compound	space group	method	result
GeSb2Se4	I-4m2	PET-MAD-S 1.6 (machine-learned potential)	volume of the unit cell (14 atoms) 368.0 Å³; volume per atom 26.28 Å³
Be2RuH6	Fm-3m	PBEsol	volume of the unit cell 213.8 Å³; number of atoms in the cell 36